When tetragonal Zn4MnO5 (zinc manganese oxide) (I-4) (temperature: 300) is calculated with Boltzmann equation in r²SCAN+U (remark: without scattering by spins), the average κ_lat (r2SCAN+U, 300 K) is 37.3 W m⁻¹ K⁻¹, the r2SCAN+U BTE phonon thermal conductivity κ_ph in the direction of poorest heat conduction at room temperature is 37.06 W m⁻¹ K⁻¹ and the lattice thermal conductivity anisotropy κ_max/κ_min at room temperature (r2SCAN+U, BTE) is 1.02. We ran Boltzmann equation in r²SCAN+U on monoclinic Rb4Cu2HgO4 (rubidium copper mercury oxide) (C2/m) (temperature: 300) and found that its average κ_lat (r2SCAN+U, 300 K) is 0.70 W m⁻¹ K⁻¹, its r2SCAN+U BTE phonon thermal conductivity κ_ph in the direction of poorest heat conduction at room temperature is 0.57 W m⁻¹ K⁻¹, its lattice thermal conductivity anisotropy κ_max/κ_min at room temperature (r2SCAN+U, BTE) is 1.41, its r2SCAN+U BTE mode-averaged phonon linewidth normalized by frequency at room temperature is 5.80 % and its off-diagonal share of the phonon thermal conductivity at room temperature in an r2SCAN+U BTE calculation is 32.00 %.